Calculated properties

Task: estimate the r²SCAN result for tetragonal Ca2PdH6 in I4/mmm, No. 139.
Answer: states at the Fermi level 0.067 per eV per atom

Task: estimate the r²SCAN result for hexagonal Ti3Pd2Sn3 in P-62m, No. 189.
Answer: resistivity times mean free path along worst axis 34.7 ×10⁻¹⁶ Ω m²

Task: estimate the r²SCAN result for trigonal CaCrIrO6 in P-31c, No. 163.
Answer: distance to the next valence band of its spin 0.00 eV

Task: estimate the HSE result for a thin film exposing the (010) face of Sc5HfZn6 (thickness ≈ 14 Å, indexed as {110} in the underlying cubic cell, Zr substituted for the outermost Sc).
Answer: calculated band gap 0.00 eV

Q: What does HSE06 with spin-orbit coupling give for tetragonal CuInSnSe4 in I-4, No. 82?
A: The density-of-states mass of the n side's electrons is 0.21 mₑ and the calculated excess of its least direct gap over that gap is 0.00 eV.

Q: What does r²SCAN give for tetragonal Y5Ru4Pd in P4/mmm, No. 123?
A: The unscreened plasma energy of free electrons is 5.23 eV, the least unscreened plasma energy over polarisations is 5.02 eV, the lowest plasmon is 11.48 eV, the plasmonic quality −ε1/ε2 at 633 nm is 0.29, the sunlight absorbed by an opaque piece is 41 % and the daylight through a 10 nm film is 38 %.

Task: estimate the r²SCAN result for rhombohedral Sc8CN3 in R-3m, No. 166.
Answer: highest phonon energy 71 meV

Q: What does evGW0@r2SCAN give for SrSnZr2O6 in R3?
A: The calculated smallest direct gap is 4.584 eV.

Task: estimate the r2SCAN+U result for Ni3PoO6 in R3.
Answer: formation energy -1.07 eV/atom

Q: What does r2SCAN with spin-orbit coupling in second variation give for CrOsO4 in P2/c?
A: The orbital moment of the most magnetic atom in r2SCAN is -0.026 μB.

Q: What does r²SCAN give for the (10-10) surface plane of hexagonal LaMg4Cu in P-62m, No. 189 (top layer Mg, then La)?
A: The outer atoms move out from slab middle (Mg) is -0.14 Å.

Q: What does r²SCAN give for orthorhombic Y6Co2Al in Immm, No. 71?
A: The plasma frequency is 1.55 eV, the rms Fermi velocity is 1.80 ×10⁵ m/s, the resistivity times mean free path is 40.4 ×10⁻¹⁶ Ω m², the lowest plasma frequency is 1.26 eV, the highest plasma frequency is 1.81 eV and the resistivity times mean free path along best axis is 31.8 ×10⁻¹⁶ Ω m².

Task: estimate the HSE result for rhombohedral Ag3AuS2 in R-3m, No. 166.
Answer: calculated smallest direct gap 2.802 eV

Q: What does GGA-PBEsol give for the (10-11) surface plane of rhombohedral MgCrO3 in R-3, No. 148 (8.2 Å slab)?
A: The density of states within about 0.2 eV of the Fermi level is 0.379 states/eV per atom, the spin polarisation near the Fermi level is 100 % and the largest spin moment on one atom is 2.036 μB.

Task: estimate the r²SCAN result for monoclinic Rh5Zn in C2/m, No. 12.
Answer: formation energy -0.10 eV/atom

Task: estimate the r2SCAN+U result for monoclinic CrF3 in P21/c, No. 14.
Answer: net magnetic moment 0.00 μB/atom